Calculated properties

At the r²SCAN+rVV10 level, LaCuSe2 (No. 156) shows a ⟨q_Bader⟩(La) of 1.77 e, a ⟨q_Bader⟩(Cu) of 0.38 e and a ⟨q_Bader⟩(Se) of -1.07 e.
According to r2SCAN, ZrZn5 (No. 191) has a ⟨q_Bader⟩(Zr) of 1.44 e and a ⟨q_Bader⟩(Zn) of -0.29 e.
According to r²SCAN+rVV10, CsRb2CdCl5 (I4/mcm) has a ⟨q_Bader⟩(Cs) of 0.87 e, a ⟨q_Bader⟩(Rb) of 0.86 e, a ⟨q_Bader⟩(Cd) of 1.13 e and a ⟨q_Bader⟩(Cl) of -0.75 e.
At the r²SCAN+rVV10 level, C13H11N (P21) shows a ⟨q_Bader⟩(C) of 0.03 e, a ⟨q_Bader⟩(H) of 0.08 e and a ⟨q_Bader⟩(N) of -1.30 e.
According to r2SCAN, Sr3Ag3In (No. 12) has a ⟨q_Bader⟩(Sr) of 1.30 e, a ⟨q_Bader⟩(Ag) of -1.16 e and a ⟨q_Bader⟩(In) of -0.43 e.
At the r2SCAN level, Zn16Al13 (No. 217) shows a ⟨q_Bader⟩(Zn) of -0.32 e and a ⟨q_Bader⟩(Al) of 0.40 e.
According to r2SCAN, In5Te (No. 65) has a ⟨q_Bader⟩(In) of 0.14 e and a ⟨q_Bader⟩(Te) of -0.72 e.
At the r²SCAN+U level, Fe2(O2)F5 (No. 74) shows a ⟨q_Bader⟩(Fe) of 1.98 e, a ⟨q_Bader⟩(O) of -0.12 e and a ⟨q_Bader⟩(F) of -0.74 e.
At the r2SCAN level, Y2Ta2GeSi (P4mm) shows a ⟨q_Bader⟩(Y) of 1.51 e, a ⟨q_Bader⟩(Ta) of 0.40 e, a ⟨q_Bader⟩(Ge) of -1.89 e and a ⟨q_Bader⟩(Si) of -1.92 e.
According to r2SCAN, Ba12MgZn5 (No. 71) has a ⟨q_Bader⟩(Ba) of 0.79 e, a ⟨q_Bader⟩(Mg) of -1.62 e and a ⟨q_Bader⟩(Zn) of -1.42 e.
According to r2SCAN, Ca2BiSbO6 (No. 146) has a ⟨q_Bader⟩(Ca) of 1.60 e, a ⟨q_Bader⟩(Bi) of 1.94 e, a ⟨q_Bader⟩(Sb) of 3.00 e and a ⟨q_Bader⟩(O) of -1.36 e.
According to r2SCAN, ScNiGa4 (No. 63) has a ⟨q_Bader⟩(Sc) of 1.53 e, a ⟨q_Bader⟩(Ni) of -0.81 e and a ⟨q_Bader⟩(Ga) of -0.18 e.
At the r2SCAN level, LaEu3V4O16 (C222) shows a ⟨q_Bader⟩(La) of 2.25 e, a ⟨q_Bader⟩(Eu) of 2.21 e, a ⟨q_Bader⟩(V) of 2.26 e and a ⟨q_Bader⟩(O) of -1.12 e.
According to r²SCAN+rVV10, cesium uranyl bromide (Cs2UO2Br4) (No. 14) has a ⟨q_Bader⟩(Cs) of 0.87 e, a ⟨q_Bader⟩(U) of 2.76 e, a ⟨q_Bader⟩(O) of -0.94 e and a ⟨q_Bader⟩(Br) of -0.65 e.
At the r²SCAN+rVV10 level, Rb2Ce2ZrSe6 (No. 12) shows a ⟨q_Bader⟩(Rb) of 0.81 e, a ⟨q_Bader⟩(Ce) of 1.80 e, a ⟨q_Bader⟩(Zr) of 2.09 e and a ⟨q_Bader⟩(Se) of -1.22 e.
At the r2SCAN level, Pa7Te (No. 225) shows a ⟨q_Bader⟩(Pa) of 0.16 e and a ⟨q_Bader⟩(Te) of -1.13 e.